First-principles data

Calculations on Pt3Zr2Hf3 (P63/mcm, No. 193) with DFT (r2SCAN) yield a computed fundamental gap including spin–orbit effects of 0.00 eV.